First-principles data

- orthorhombic RbSc3F10 (space group Pmma, No. 51), holes: r2SCAN+SOC (remark: The holes are so heavy that they may hop rather than move in bands, which the calculation assumes) Seebeck coefficient at 900 K and a carrier concentration of 1e+18 cm⁻³ 803 μV K⁻¹, Seebeck coefficient at 900 K and a carrier concentration of 1e+19 cm⁻³ 604 μV K⁻¹, Seebeck coefficient at 900 K and a carrier concentration of 1e+20 cm⁻³ 406 μV K⁻¹, Seebeck coefficient at 900 K and a carrier concentration of 1e+21 cm⁻³ 201 μV K⁻¹
- monoclinic BaAsS2 (space group P2_1/c, No. 14), holes: HSE06+SOC Seebeck coefficient at 900 K and a carrier concentration of 1e+18 cm⁻³ 726 μV K⁻¹, Seebeck coefficient at 900 K and a carrier concentration of 1e+19 cm⁻³ 528 μV K⁻¹, Seebeck coefficient at 900 K and a carrier concentration of 1e+20 cm⁻³ 329 μV K⁻¹, Seebeck coefficient at 900 K and a carrier concentration of 1e+21 cm⁻³ 126 μV K⁻¹
- tetragonal BaSrAg2Se2F2 (space group P4mm, No. 99), CB electrons: r2SCAN+SOC Seebeck coefficient at 900 K and a carrier concentration of 1e+18 cm⁻³ -498 μV K⁻¹, Seebeck coefficient at 900 K and a carrier concentration of 1e+19 cm⁻³ -303 μV K⁻¹, Seebeck coefficient at 900 K and a carrier concentration of 1e+20 cm⁻³ -130 μV K⁻¹
- WC-type ZrTe, CB electrons: r2SCAN+SOC (remark: The undoped crystal's own electrons and holes change the coefficient by 10 μV/K or more up to 10²⁰ per cm³ at 300 K, up to 10²¹ at 600 K and up to 10²¹ at 900 K, and the second set's often at heavier doping and lower temperature too. Those values, of which some even have their sign reversed, hang on the overlap, and on giving electrons and holes the same relaxation time. r2SCAN can close a real gap. HSE06 gives these bands no gap) Seebeck coefficient at 900 K and a carrier concentration of 1e+18 cm⁻³ 26 μV K⁻¹, Seebeck coefficient at 900 K and a carrier concentration of 1e+19 cm⁻³ 24 μV K⁻¹, Seebeck coefficient at 900 K and a carrier concentration of 1e+20 cm⁻³ 10 μV K⁻¹, Seebeck coefficient at 900 K and a carrier concentration of 1e+21 cm⁻³ -108 μV K⁻¹
- hexagonal La3CuSiS7 (space group P6_3, No. 173), holes: r2SCAN+SOC Seebeck coefficient at 900 K and a carrier concentration of 1e+18 cm⁻³ 790 μV K⁻¹, Seebeck coefficient at 900 K and a carrier concentration of 1e+19 cm⁻³ 591 μV K⁻¹, Seebeck coefficient at 900 K and a carrier concentration of 1e+20 cm⁻³ 393 μV K⁻¹, Seebeck coefficient at 900 K and a carrier concentration of 1e+21 cm⁻³ 202 μV K⁻¹
- monoclinic GaAl2P3 (space group Cc, No. 9), holes: HSE06+SOC Seebeck coefficient at 900 K and a carrier concentration of 1e+18 cm⁻³ 714 μV K⁻¹, Seebeck coefficient at 900 K and a carrier concentration of 1e+19 cm⁻³ 516 μV K⁻¹, Seebeck coefficient at 900 K and a carrier concentration of 1e+20 cm⁻³ 320 μV K⁻¹, Seebeck coefficient at 900 K and a carrier concentration of 1e+21 cm⁻³ 137 μV K⁻¹
- kyawthuite (BiSbO4), CB electrons: r2SCAN+SOC Seebeck coefficient at 900 K and a carrier concentration of 1e+18 cm⁻³ -650 μV K⁻¹, Seebeck coefficient at 900 K and a carrier concentration of 1e+19 cm⁻³ -452 μV K⁻¹, Seebeck coefficient at 900 K and a carrier concentration of 1e+20 cm⁻³ -257 μV K⁻¹, Seebeck coefficient at 900 K and a carrier concentration of 1e+21 cm⁻³ -88 μV K⁻¹
- cubic CdF2, CB electrons: r2SCAN+SOC Seebeck coefficient at 900 K and a carrier concentration of 1e+18 cm⁻³ -521 μV K⁻¹, Seebeck coefficient at 900 K and a carrier concentration of 1e+19 cm⁻³ -324 μV K⁻¹, Seebeck coefficient at 900 K and a carrier concentration of 1e+20 cm⁻³ -145 μV K⁻¹
- CaTi2O5 (space group Pbam), electrons: HSE06+SOC Seebeck coefficient at 900 K and a carrier concentration of 1e+18 cm⁻³ -774 μV K⁻¹, Seebeck coefficient at 900 K and a carrier concentration of 1e+19 cm⁻³ -576 μV K⁻¹, Seebeck coefficient at 900 K and a carrier concentration of 1e+20 cm⁻³ -378 μV K⁻¹, Seebeck coefficient at 900 K and a carrier concentration of 1e+21 cm⁻³ -178 μV K⁻¹
- cubic Y4C3 (space group I-43d, No. 220), CB electrons: HSE06+SOC Seebeck coefficient at 900 K and a carrier concentration of 1e+18 cm⁻³ -613 μV K⁻¹, Seebeck coefficient at 900 K and a carrier concentration of 1e+19 cm⁻³ -426 μV K⁻¹, Seebeck coefficient at 900 K and a carrier concentration of 1e+20 cm⁻³ -239 μV K⁻¹, Seebeck coefficient at 900 K and a carrier concentration of 1e+21 cm⁻³ -104 μV K⁻¹
- trigonal Li3NdSb2 (space group P-3m1, No. 164), holes: r2SCAN+SOC (remark: The undoped crystal's own electrons and holes change the coefficient by 10 μV/K or more up to 10¹⁹ per cm³ at 300 K, up to 10²⁰ at 600 K and up to 10²⁰ at 900 K, and the second set's often at heavier doping and lower temperature too. Those values, of which some even have their sign reversed, hang on the overlap, and on giving electrons and holes the same relaxation time. r2SCAN can close a real gap. In the DFT code and without spin-orbit coupling, HSE06 gives these bands a gap of 0.07 eV) Seebeck coefficient at 900 K and a carrier concentration of 1e+18 cm⁻³ -30 μV K⁻¹, Seebeck coefficient at 900 K and a carrier concentration of 1e+19 cm⁻³ -24 μV K⁻¹, Seebeck coefficient at 900 K and a carrier concentration of 1e+20 cm⁻³ 39 μV K⁻¹, Seebeck coefficient at 900 K and a carrier concentration of 1e+21 cm⁻³ 66 μV K⁻¹
- cubic K3AlF6 (space group Fm-3m, No. 225), CB electrons: HSE06+SOC Seebeck coefficient at 900 K and a carrier concentration of 1e+18 cm⁻³ -560 μV K⁻¹, Seebeck coefficient at 900 K and a carrier concentration of 1e+19 cm⁻³ -362 μV K⁻¹, Seebeck coefficient at 900 K and a carrier concentration of 1e+20 cm⁻³ -176 μV K⁻¹
- hexagonal NaBaBi (space group P-62m, No. 189), holes: r2SCAN+SOC (remark: The undoped crystal's own electrons and holes change the coefficient by 10 μV/K or more up to 10¹⁸ per cm³ at 600 K and up to 10¹⁹ at 900 K, and the second set's often at heavier doping and lower temperature too. Those values, of which some even have their sign reversed, hang on the gap, and on giving electrons and holes the same relaxation time. r2SCAN usually makes a gap too narrow. HSE06 gives these bands a gap of 0.47 eV) Seebeck coefficient at 900 K and a carrier concentration of 1e+18 cm⁻³ -5 μV K⁻¹, Seebeck coefficient at 900 K and a carrier concentration of 1e+19 cm⁻³ 380 μV K⁻¹, Seebeck coefficient at 900 K and a carrier concentration of 1e+20 cm⁻³ 231 μV K⁻¹, Seebeck coefficient at 900 K and a carrier concentration of 1e+21 cm⁻³ 92 μV K⁻¹
- monoclinic Bi2Ge3S6 (space group C2/m, No. 12), holes: r2SCAN+SOC (remark: The undoped crystal's own electrons and holes change the coefficient by 10 μV/K or more up to 10¹⁸ per cm³ at 300 K, up to 10¹⁹ at 600 K and up to 10²⁰ at 900 K, and the second set's often at heavier doping and lower temperature too. Those values, of which some even have their sign reversed, hang on the gap, and on giving electrons and holes the same relaxation time. r2SCAN usually makes a gap too narrow. HSE06 gives these bands a gap of 0.38 eV) Seebeck coefficient at 900 K and a carrier concentration of 1e+18 cm⁻³ -52 μV K⁻¹, Seebeck coefficient at 900 K and a carrier concentration of 1e+20 cm⁻³ 170 μV K⁻¹, Seebeck coefficient at 900 K and a carrier concentration of 1e+21 cm⁻³ 79 μV K⁻¹
- hexagonal K5AuP2 (space group P6_3/mmc, No. 194), holes: HSE06+SOC Seebeck coefficient at 900 K and a carrier concentration of 1e+18 cm⁻³ 565 μV K⁻¹, Seebeck coefficient at 900 K and a carrier concentration of 1e+19 cm⁻³ 605 μV K⁻¹, Seebeck coefficient at 900 K and a carrier concentration of 1e+20 cm⁻³ 409 μV K⁻¹, Seebeck coefficient at 900 K and a carrier concentration of 1e+21 cm⁻³ 206 μV K⁻¹
- tetragonal AgMg2AlTe4 (space group I-42m, No. 121), holes: r2SCAN+SOC Seebeck coefficient at 900 K and a carrier concentration of 1e+18 cm⁻³ 694 μV K⁻¹, Seebeck coefficient at 900 K and a carrier concentration of 1e+19 cm⁻³ 497 μV K⁻¹, Seebeck coefficient at 900 K and a carrier concentration of 1e+20 cm⁻³ 303 μV K⁻¹, Seebeck coefficient at 900 K and a carrier concentration of 1e+21 cm⁻³ 129 μV K⁻¹